First-principles data

compound & symmetry & theory & remark & result \\
\hline
thallium yttrium neptunium sulfide (Tl$_{3}$Y$_{3}$NpS$_{8}$) & R$\bar{3}$m, rhombohedral & r2SCAN+rVV10 & - & formation energy per atom -1.74 eV/atom \\
sodium copper titanium telluride (NaCu$_{3}$TiTe$_{4}$) & P$\bar{4}$3m, cubic & r2SCAN+rVV10 & - & EFG V$_{zz}$ (Na) 0.00 ×10²¹ V/m²; EFG V$_{zz}$ (Cu) -1.03 ×10²¹ V/m²; η$_{Q}$(Cu) 0.00; magnitude of e²qQ/h at the Cu site 5.49 MHz; highest pure quadrupole resonance frequency of copper 2.74 MHz; EFG V$_{zz}$ (Ti) 0.00 ×10²¹ V/m² \\
CaPd2Al4 & P42/mnm & r2SCAN meta-GGA & - & spectral width of the hyperbolic regime 0.00 eV; mean imaginary dielectric constant ε₂ due to interband transitions at wavelengths of 800 to 2500 nm 53 \\
VNiGa$_{2}$ intermetallic & P4/mmm, tetragonal & r2SCAN meta-GGA & - & wavelength at the reflectance minimum 420 nm; reflectance R(λ$_{dip}$) 46 % \\
La$_{3}$RuPt$_{2}$Sn$_{3}$ intermetallic & P$\bar{6}$2m, hexagonal & r2SCAN meta-GGA & - & Fermi-level DOS including spin-orbit effects 0.59 per eV per atom \\
ScAg$_{8}$Al$_{4}$ intermetallic & I4/mmm, tetragonal & r2SCAN meta-GGA & - & spectral width of the hyperbolic regime 0.00 eV; mean imaginary dielectric constant ε₂ due to interband transitions at wavelengths of 800 to 2500 nm 43 \\
amorphous Ge$_{20}$S$_{42}$Te$_{38}$ & - & r2SCAN+rVV10 & a learned potential made the glass; the alloy has partly unmixed & average BEC of Ge 2.70 e; average BEC of S -1.50 e; average BEC of Te 0.22 e \\
NbTi$_{3}$Ge$_{2}$C$_{2}$ & P3m1, trigonal & r2SCAN meta-GGA & - & mean Bader charge on titanium atoms 1.54 e; mean Bader charge on niobium atoms 1.32 e; mean Bader charge on germanium atoms -0.98 e; mean Bader charge on carbon atoms -1.99 e \\